1. AuPdSb (space group P2₁3): DFT-PBEsol softest optical mode frequency at q = 0 (negative if unstable) 19.22 1/cm
2. Fe8Ga (space group I4/mmm): DFT (r2SCAN) softest optical mode frequency at q = 0 (negative if unstable) 102.5 1/cm
3. LaPdIn₂Si (space group Imm2): PET-OMat-S (machine-learned potential) softest optical mode frequency at q = 0 (negative if unstable) 35.71 1/cm
4. ordered LiMg₀.₅Zn₀.₅As (space group P4̄m2): DFT (r2SCAN) softest optical mode frequency at q = 0 (negative if unstable) 107.2 1/cm
5. Pb2Sn2SeTe3 (space group R3m), -0.5% biaxial strain in the (0001) plane: DFT-PBEsol softest optical mode frequency at q = 0 (negative if unstable) 39.92 1/cm
6. AlB₂P₂As (space group Imm2): DFT (r2SCAN) softest optical mode frequency at q = 0 (negative if unstable) 127.6 1/cm
7. Pd₂InHf (space group P4/mmm), at the lattice parameters of Pd₂InAl: hybrid DFT (HSE06) softest optical mode frequency at q = 0 (negative if unstable) 118.5 1/cm
8. AgSb₃S₆ (space group C2/m): PET-OMAD-S (machine-learned potential) softest optical mode frequency at q = 0 (negative if unstable) 45.12 1/cm
9. Ag₂ZnSiS₃Se (space group Cm), at the lattice parameters of Ag₂CdSiS₃Se: hybrid DFT (HSE06) softest optical mode frequency at q = 0 (negative if unstable) 50.41 1/cm
10. ordered MgSe₀.₆Te₀.₄ (space group Imm2): PET-OMAD-S (machine-learned potential) softest optical mode frequency at q = 0 (negative if unstable) 36.81 1/cm
11. WRh (space group Pmma), (010) biaxial strain, ε = +1.2%: PET-OMat-S (machine-learned potential) softest optical mode frequency at q = 0 (negative if unstable) 89.03 1/cm
12. Sr3Hf3Sb2P4 (space group P-1), on the lattice of Ba3Hf3Sb2P4: DFT-PBEsol softest optical mode frequency at q = 0 (negative if unstable) 62.71 1/cm